According to DFT (r2SCAN), AgScSeS [R3m] has a total magnetic moment per formula unit of 0.00 μB.
At the r²SCAN+U level, Li2CrTiO4 [Imma] shows a magnetic moment of 2.0 μB/formula unit.